DFT results

Compound  Space group  Case  Method  Direction-averaged surface stress (tensile positive) [N/m]
Sr4Ca3Sn3N2  Cmmm  (010) surface, ending in Sn over Sr  r2SCAN meta-GGA  -0.2
La-Mg-Ni compound La2MgNi2  P4/mbm  (110) face, half a layer of Mg termination above La  r2SCAN meta-GGA  0.7